DFT results

Q: What does PBEsol give for AuInS2 (space group R-3m) (remark: without LO-TO splitting)?
A: The highest Γ-point phonon frequency is 421 cm-1.

Q: What does PET-OMAD-S (machine-learned potential) give for CsLiZnO2 (space group P3m1) (remark: without LO-TO splitting)?
A: The highest Γ-point phonon frequency is 535 cm-1.

Q: What does HSE06 give for WS (space group I41md) (on the lattice of NbS) (remark: without LO-TO splitting)?
A: The highest Γ-point phonon frequency is 366 cm-1.

Task: estimate the r2SCAN+rVV10 result for Er3GaS6 (space group Cmc2_1) (remark: without LO-TO splitting).
Answer: highest Γ-point phonon frequency 382 cm-1

Q: What does r2SCAN+rVV10 give for NiBi2 (space group C2/m) (remark: without LO-TO splitting)?
A: The highest Γ-point phonon frequency is 214 cm-1.

Task: estimate the r²SCAN result for Sr3In2Ge3O12 (space group Ia-3d) (remark: without LO-TO splitting).
Answer: highest Γ-point phonon frequency 786 cm-1

Task: estimate the r²SCAN result for aluminium monoxycarbide (space group P-4m2) (remark: without LO-TO splitting).
Answer: highest Γ-point phonon frequency 817 cm-1

Q: What does r²SCAN give for Ge4AsP3 (space group I4mm) (remark: without LO-TO splitting)?
A: The highest Γ-point phonon frequency is 334 cm-1.

Q: What does r2SCAN+rVV10 give for potassium calcium bromide (space group Pnma) (remark: without LO-TO splitting)?
A: The highest Γ-point phonon frequency is 223 cm-1.

Q: What does r2SCAN+D4 give for Si2CN4 (space group Aea2) ((001) in-plane biaxial strain of -0.5%) (remark: without LO-TO splitting)?
A: The highest Γ-point phonon frequency is 2354 cm-1.

Task: estimate the PET-OMat-S (machine-learned potential) result for HgCdSSe (space group P3m1) (remark: without LO-TO splitting).
Answer: highest Γ-point phonon frequency 263 cm-1

Task: estimate the MACE-MPA-0 (machine-learned potential) result for Ti2Ni2In (space group P4/mbm) (remark: without LO-TO splitting).
Answer: highest Γ-point phonon frequency 241 cm-1